| formula | symmetry | method | result |
|---|---|---|---|
| MgHg₂S₃ | Cc, #9 | HSE | unit cell volume (24 atoms) 596.0 Å³ |
| Al₂C | P6₃/mmc, #194 | PBEsol+D3 | unit cell volume 77.78 Å³; number of formula units Z 2; volume per atom 12.96 Å³ |
| NbMoC₂ | Pmm2, #25 | r²SCAN | unit cell volume 43.85 Å³; number of formula units Z 1; volume per atom 10.96 Å³ |
| Na₈As₂Te | R-3m, #166 | r²SCAN | unit cell volume (hexagonal axes, 33 atoms) 882.1 Å³ |
| Sr3As2 | Fdd2 | PET-OMat-S (machine-learned potential) | unit cell volume 1501 Å³; number of atoms in the cell 40 |
| KNO₂ | Cm, #8 | HSE | unit cell volume (Z = 2) 152.0 Å³ |
| Co₄Ni₄As₃P | I4mm, #107 | vdW-DF2 | unit cell volume 322.6 Å³; number of formula units Z 2 |
| Ti₆AlSi | P-6m2, #187 | r²SCAN | unit cell volume 127.9 Å³; number of atoms in the cell 8; volume per atom 15.99 Å³ |
| Li₃SbO₄ | P2/c, #13 | LDA | unit cell volume (Z = 2) 149.1 Å³; volume per atom 9.320 Å³ |
| Ti2Co2In | Cmmm | r²SCAN | unit cell volume 154.7 Å³; number of formula units Z 2 |
| orthorhombic Ag₂CrO₄ | - | BEEF-vdW | unit cell volume (Z = 4) 425.0 Å³ |
| RuPdNiSi6 | P3m1 | RPBE | unit cell volume (Z = 1) 136.4 Å³; volume per atom 15.16 Å³ |
| Rh₂AuGe | Fm-3m, #225 | SevenNet-0 (machine-learned potential) | unit cell volume 244.8 Å³; number of atoms in the cell 16 |
| Pb₂As₂O₅ | P2₁/c, #14 | r²SCAN | unit cell volume 639.4 Å³; number of atoms in the cell 36 |
| Na₃In | I4/mmm, #139 | GGA-PBEsol | unit cell volume (Z = 2) 227.8 Å³; volume per atom 28.47 Å³ |
| cubic perovskite PbZrO₃ | - | GGA-PBEsol | unit cell volume 70.98 Å³; number of atoms in the cell 5; volume per atom 14.20 Å³ |